We ran DFT (r2SCAN) on Ni3Ru2Ir4 [C2/m] and found that its number of 3d electrons per nickel atom in filled states is 8.8, its occupied Ni 3d band center relative to the Fermi level is -2.06 eV, its number of 4d electrons per ruthenium atom in filled states is 7.2, its occupied Ru 4d band center relative to the Fermi level is -3.30 eV, its number of 5d electrons per iridium atom in filled states is 7.9 and its occupied Ir 5d band center relative to the Fermi level is -3.80 eV. When HfSnPt2S8 [P2/m] is calculated with r2SCAN+rVV10, the B0 is 42 GPa. We ran r2SCAN+U on LiYCoF6 [P4_2nm] and found that its principal component of the electric field gradient at the lithium site is -0.049 ×10²¹ V/m², its Li-site field-gradient asymmetry parameter is 0.09, its Li quadrupolar coupling magnitude is 0.048 MHz, its highest zero-field quadrupole resonance frequency of the Li nuclei is 0.024 MHz, its principal component of the electric field gradient at the yttrium site is 6.48 ×10²¹ V/m² and its Y-site field-gradient asymmetry parameter is 0.59. When an oxygen monovacancy in Y3AlO6 [Cmc2_1] (8b site (0.16, 0.02, 0.27)) is calculated with r2SCAN with HSE06 band edges, the (1-/2-) CTL above the VBM is 5.85 eV and the (1-/2-) CTL below the CBM is 0.23 eV. When Sb on Ge's site in Cu2CdGeTeSe3 [Cm] is calculated with r2SCAN+rVV10 with HSE06 band edges, the (1+/0) CTL above the VBM is 0.58 eV and the (1+/0) CTL below the CBM is 0.22 eV. We ran r2SCAN+U on Fe5O4F8 [Cmmm] and found that its average Bader volume of Fe is 7.4 Å³, its average Bader volume of O is 12.5 Å³ and its average Bader volume of F is 13.2 Å³. We ran DFT (r2SCAN) on rubidium metatitanate [Cmcm] and found that its electron DOS mass mde is 2.3 mₑ, its conduction band effective density of states Nc at 300 K is 9e+19 cm⁻³, its energy difference between the first and second conduction bands is 0.60 eV, its hole effective mass is 3.7 mₑ, its density-of-states mass md* for holes is 9.6 mₑ and its valence band effective density of states Nv at 300 K is 7.5e+20 cm⁻³. When PdAuO2 [C2/m] is calculated with DFT (r2SCAN), the modulus of elasticity in shear is 34.1 GPa, the Young's modulus is 93.8 GPa, the ν is 0.38, the crystal density is 10 g/cc, the modulus of hydrostatic compression is 116 GPa and the universal anisotropy factor AU is 1.9. We ran r2SCAN with spin–orbit coupling on AgSbO(SeO3)2 [Cmcm] and found that its r2SCAN gap with SOC is 2.17 eV. We ran DFT (r2SCAN) on caesium sulfamate [P2_1/c] and found that its rms displacement of Cs along the a axis at 298 K is 0.150 Å, its b-axis RMS displacement of Cs at 298 K is 0.149 Å, its Cs c-axis RMS displacement at 298 K is 0.173 Å, its rms displacement of N along the a axis at 298 K is 0.166 Å, its b-axis RMS displacement of N at 298 K is 0.161 Å and its N c-axis RMS displacement at 298 K is 0.146 Å. When Na2LaBiS4 [P2/m] (+1% [100] uniaxial strain) is calculated with DFT (r2SCAN), the computed smallest valence-to-conduction band gap at the same k-point is 2.509 eV. We ran DFT (r2SCAN) on Sm3Tl5 [Cmcm] and found that its ωp is 2.88 eV, its vF,rms is 4.22 ×10⁵ m/s, its product of electrical resistivity ρ and carrier mean free path λ is 26.8 ×10⁻¹⁶ Ω m², its lowest Drude plasma frequency is 2.65 eV, its largest intraband plasma frequency is 2.99 eV and its ρλ along the most favorable axis is 25.3 ×10⁻¹⁶ Ω m². We ran r2SCAN+rVV10 on MoNO2F5 [P1] and found that its average volume per atom is 13.4 Å³/atom. We ran r2SCAN+DMFT at 600 K with a fixed double counting on Ti3Nb2Fe3Ru2Sb5 [Imm2] (double counting: fixed, bands: r2scan, kelvin: 600) and found that its magnetic-ion contribution to the states at the poorer edge of the DMFT gap (0 if there is no gap or a wide band sets it) is 0.00 %. When AgAuIn4 [P4/mmm] is calculated with DFT (PBEsol), the B0 is 61 GPa. When CoU2S5 [C2/c] (at 300 K) is calculated with DFT (r2SCAN), the median free path of the heat carriers is 11 nm, the median group velocity of heat-carrying phonons is 1.8 km s⁻¹ and the median lifetime of heat-carrying phonons is 5.9 ps. When Amm2 BaTiO3(100) on R-3m TlBiTe2(10-14) is calculated with r2SCAN+rVV10 with HSE06 band edges, the CBM of BaTiO3 relative to TlBiTe2 is 0.59 eV. We ran MS0 on ZrRh2Cu [I4/mmm] and found that its average volume per atom is 14.9 Å³/atom. We ran r2SCAN+U on CuInF5 [C2/c] and found that its number of 3d electrons per copper atom in filled states is 9.1, its centroid of the occupied Cu 3d PDOS (E_VBM = 0) is -2.65 eV, its number of 5s electrons per indium atom in filled states is 0.4, its centroid of the occupied In 5s PDOS (E_VBM = 0) is -5.40 eV, its number of 5p electrons per indium atom in filled states is 0.5 and its centroid of the occupied In 5p PDOS (E_VBM = 0) is -3.54 eV. When Ba2SrAs2 [P-3m1] is calculated with RPA@r2SCAN (remark: doubtful: it includes the strain energy of another functional's geometry), the ΔH_mix relative to Sr3As2 (P-3m1) and Ba3As2 (P-3m1) is 32.72 meV/atom. When Ba3In3Ga [C2/m] is calculated with DFT (r2SCAN) (remark: metallic, and in good metals electrons carry most of the heat), the Pugh's ductility index (B/G) is 1.83, the longitudinal acoustic velocity is 2.92 km s⁻¹, the speed of sound (transverse waves) is 1.64 km s⁻¹, the vm is 1.83 km s⁻¹, the Debye temperature TD is 164 K and the minimum lattice thermal conductivity is 0.31 W/mK. We ran r2SCAN shifted to the HSE06 gap on Cs3(B12H12)At [R-3m] and found that its ordinary refractive index at 589 nm is 1.82 and its index of refraction for c-polarized light (589 nm) is 1.81. When C8H8Br2F2 [P2_1/c] is calculated with r2SCAN+rVV10, the modulus of elasticity in shear is 4.9 GPa, the Young's modulus is 12.8 GPa, the ν is 0.31, the crystal density is 2.33 g/cc, the modulus of hydrostatic compression is 10.6 GPa and the universal anisotropy factor AU is 5.8. When Li3CeSb2 [P-3m1] (sheared by +3.6% between the [11-20] and [1-100] axes) is calculated with WC, the magnetization M is 0.16 μB/atom.